Calculated properties

[r²SCAN] PrRe₂ [P6₃/mmc, No. 194]: ρλ figure of merit along the worst transport axis = 18.6 ×10⁻¹⁶ Ω m²
[r²SCAN] SrMgIr₂Ga₂ [P-3m1, No. 164]: ρλ figure of merit along the worst transport axis = 63.8 ×10⁻¹⁶ Ω m²